Calculated properties

r2SCAN meta-GGA run on tetragonal SnNa (space group I4_1/acd, #142) finished: energy above hull (E_hull) = 8 meV per atom, atomisation energy per atom = 2.43 eV atom⁻¹, crystal density = 3.96 g/cm³, E_form (SOC) = -0.264 eV atom⁻¹; vs experiment: formation enthalpy = -12 kcal/mol (298 K)